phonons alone in PBEsol, with the spins held in order, at 300 K gives MnCu3 (space group Pm-3m, cubic) a phonon-limited electron MFP at room temperature of 7.4 nm and a resistivity due to electron-phonon scattering at room temperature of 15.15 μΩ·cm.